First-principles data

formula  space group  method  result
ScRhPtAl  F-43m  DFT-r2SCAN  unscreened plasma energy of free electrons 5.87 eV; lowest plasmon 15.60 eV; plasmonic quality −ε1/ε2 at 633 nm 0.37; sunlight absorbed by an opaque piece 44 %; daylight through a 10 nm film 46 %; mean interband ε2 from 800 to 2500 nm 15
Ca₂Cu₃Ge₅  Ibam  DFT-r2SCAN  unscreened plasma energy of free electrons 4.13 eV; least unscreened plasma energy over polarisations 2.64 eV; lowest plasmon 14.76 eV; sunlight absorbed by an opaque piece 41 %; daylight through a 10 nm film 23 %; width of hyperbolic range 0.02 eV
ordered W₀.₃₇₅Mo₀.₆₂₅  Cmmm  DFT-r2SCAN  unscreened plasma energy of free electrons 7.39 eV; least unscreened plasma energy over polarisations 7.31 eV; lowest plasmon 15.61 eV; sunlight absorbed by an opaque piece 35 %; daylight through a 10 nm film 16 %; width of hyperbolic range 0.00 eV
W8Mo  I4/mmm  DFT-r2SCAN  unscreened plasma energy of free electrons 7.31 eV; lowest plasmon 10.35 eV; sunlight absorbed by an opaque piece 38 %; daylight through a 10 nm film 17 %; width of hyperbolic range 0.00 eV; mean interband ε2 from 800 to 2500 nm 21